Simulation summary

- Y4Co7Si6 (Im-3m): r²SCAN minimum cobalt–silicon bond distance d_min 2.36 Å, minimum yttrium–cobalt bond distance d_min 2.83 Å
- NaAg4Br6 (Amm2): r2SCAN+rVV10 minimum silver–bromine bond distance d_min 2.69 Å, minimum sodium–bromine bond distance d_min 2.79 Å
- C8H2CdCl2O4 (P21/c): r2SCAN+rVV10 minimum hydrogen–carbon bond distance d_min 1.08 Å, minimum carbon–oxygen bond distance d_min 1.26 Å, shortest C–C bond length 1.39 Å, minimum carbon–chlorine bond distance d_min 1.71 Å, minimum cadmium–oxygen bond distance d_min 2.26 Å
- A15 V3Sb: r²SCAN shortest V–V bond length 2.45 Å, minimum vanadium–antimony bond distance d_min 2.74 Å
- YMgB4 (Pbam): r²SCAN shortest B–B bond length 1.75 Å, minimum magnesium–boron bond distance d_min 2.36 Å, minimum yttrium–boron bond distance d_min 2.69 Å
- Bi25VO40 (C2): r²SCAN minimum vanadium–oxygen bond distance d_min 1.72 Å, minimum bismuth–oxygen bond distance d_min 2.06 Å
- CrPt2Si3 (Pmc21): r²SCAN minimum platinum–silicon bond distance d_min 2.38 Å, minimum chromium–silicon bond distance d_min 2.44 Å
- ZrTaVO6 (P42nm): r2SCAN+U minimum tantalum–oxygen bond distance d_min 1.99 Å, minimum vanadium–oxygen bond distance d_min 2.03 Å, minimum zirconium–oxygen bond distance d_min 2.08 Å
- hexagonal PuH3 (P63/mmc): r²SCAN shortest H–H bond length 2.12 Å, minimum plutonium–hydrogen bond distance d_min 2.17 Å
- Pr3BiO7 (Cmcm): r²SCAN minimum bismuth–oxygen bond distance d_min 2.09 Å, minimum praseodymium–oxygen bond distance d_min 2.34 Å
- Ti3Se3S (P63/m): r²SCAN minimum titanium–sulfur bond distance d_min 2.51 Å, minimum titanium–selenium bond distance d_min 2.54 Å
- ThPaV2O8 (I-4): r2SCAN+U minimum vanadium–oxygen bond distance d_min 1.81 Å, minimum protactinium–oxygen bond distance d_min 2.21 Å, minimum thorium–oxygen bond distance d_min 2.36 Å
- rhombohedral B4C: r²SCAN shortest C–C bond length 1.33 Å, minimum boron–carbon bond distance d_min 1.66 Å, shortest B–B bond length 1.71 Å
- Ba2AlZrS5 (Cmc21): r2SCAN+rVV10 minimum aluminum–sulfur bond distance d_min 2.19 Å, minimum zirconium–sulfur bond distance d_min 2.48 Å, minimum barium–sulfur bond distance d_min 3.10 Å
- Cs2Pu2Cl7 (Cmmm): r2SCAN+U minimum plutonium–chlorine bond distance d_min 2.88 Å, minimum cesium–chlorine bond distance d_min 3.36 Å
- ScNiPtCu (Pmmm): r²SCAN minimum platinum–copper bond distance d_min 2.67 Å, minimum scandium–nickel bond distance d_min 2.67 Å
- KTlFeCl5 (C2/c): r2SCAN+U+rVV10 minimum iron–chlorine bond distance d_min 2.19 Å, minimum thallium–chlorine bond distance d_min 2.83 Å, minimum potassium–chlorine bond distance d_min 3.05 Å
- Nb2MnAl3 (P63/mmc): r²SCAN shortest Al–Al bond length 2.53 Å, minimum manganese–aluminum bond distance d_min 2.54 Å, minimum niobium–aluminum bond distance d_min 2.94 Å
- Hf2NiPd3Al2 (P3m1): r²SCAN minimum nickel–aluminum bond distance d_min 2.50 Å, minimum palladium–aluminum bond distance d_min 2.55 Å, minimum hafnium–palladium bond distance d_min 2.74 Å, minimum hafnium–nickel bond distance d_min 2.75 Å
- Ti4Mn3Ru (Pmmm): r²SCAN minimum titanium–manganese bond distance d_min 2.59 Å, minimum titanium–ruthenium bond distance d_min 2.62 Å
- Ba2PtAu3Sn4 (P-4m2): r²SCAN minimum gold–tin bond distance d_min 2.74 Å, minimum platinum–tin bond distance d_min 2.74 Å, minimum barium–platinum bond distance d_min 3.61 Å
- Mo5SiP2 (Immm): r²SCAN minimum molybdenum–phosphorus bond distance d_min 2.38 Å, minimum molybdenum–silicon bond distance d_min 2.71 Å
- TiNbAl (P63/mmc): r²SCAN minimum titanium–aluminum bond distance d_min 2.66 Å, shortest Nb–Nb bond length 2.72 Å
- SrLaFeO4 (I4mm): r2SCAN+U minimum iron–oxygen bond distance d_min 1.95 Å, minimum lanthanum–oxygen bond distance d_min 2.37 Å, minimum strontium–oxygen bond distance d_min 2.41 Å
- Pd12Au6In (R-3): r²SCAN shortest Pd–Pd bond length 2.80 Å, minimum palladium–gold bond distance d_min 2.81 Å, minimum palladium–indium bond distance d_min 2.81 Å
- Rb3Sc3PaS8 (R-3m): r2SCAN+rVV10 minimum scandium–sulfur bond distance d_min 2.61 Å, minimum protactinium–sulfur bond distance d_min 2.72 Å, minimum rubidium–sulfur bond distance d_min 3.30 Å
- RaCuSi2O6 (I4/mmm): r²SCAN minimum silicon–oxygen bond distance d_min 1.61 Å, minimum copper–oxygen bond distance d_min 1.93 Å, minimum radium–oxygen bond distance d_min 2.97 Å
- Ba3InRuIrO9 (P63mc): r²SCAN minimum ruthenium–oxygen bond distance d_min 1.94 Å, minimum iridium–oxygen bond distance d_min 1.99 Å, minimum indium–oxygen bond distance d_min 2.12 Å, minimum barium–oxygen bond distance d_min 2.91 Å
- AgZn5Ga4 (R-3m): r²SCAN minimum zinc–gallium bond distance d_min 2.67 Å, minimum silver–zinc bond distance d_min 2.73 Å
- Rb2ScU2S6 (C2/m): r2SCAN+rVV10 minimum scandium–sulfur bond distance d_min 2.62 Å, minimum uranium–sulfur bond distance d_min 2.74 Å, minimum rubidium–sulfur bond distance d_min 3.31 Å
- ZrTiC (C2/m): r²SCAN minimum titanium–carbon bond distance d_min 2.12 Å, minimum zirconium–carbon bond distance d_min 2.29 Å
- Y2Co3Si (R-3m): r²SCAN minimum cobalt–silicon bond distance d_min 2.52 Å, shortest Y–Y bond length 2.96 Å